formula  space group  method  cell volume (16 atoms) [Å³]  volume per atom [Å³]
tetragonal Cs4Fe3O8Ru  P-4, tetragonal  r²SCAN  302.6  18.91